Calculated properties

amorphous SiO2/HfO2 with an oxide layer of 50% Li and 50% Ti; r2SCAN (remark: a learned potential made the glass); change in threshold voltage: -0.652 V; Δt (thickness added to the stack): 1.69 Å; formation energy E_f per cation (crystalline oxide reference): -0.321 eV